First-principles data

At the DFT (r2SCAN) level, the (110) surface of Nb5Cu [P4/mmm] (4.7 Å film) shows a surface energy σ of 2.26 J m-2.
At the r2SCAN+rVV10 level, the SnSiS3(100) surface [P21/c] (top layer half a plane of S, then Si) shows a surface energy σ of 0.16 J m-2.